First-principles data

At the r²SCAN level, NbW5 in C2/m shows a unit cell volume of 194.3 Å³ and a number of formula units Z of 2.
At the r²SCAN level, HfZr2Ni2AuZn3 in Amm2 shows a unit-cell volume of 292.0 Å³, a number of atoms in the cell of 18 and a volume per atom of 16.22 Å³.
According to r2SCAN+rVV10, PbBa<sub>3</sub>N in Pm-3m, cubic has a cell volume of 167.8 Å³ and a number of atoms in the cell of 5.
At the PET-OMat-S (machine-learned potential) level, SnInAg in F-43m, cubic shows a unit cell volume of 323.8 Å³ and a number of atoms in the cell of 12.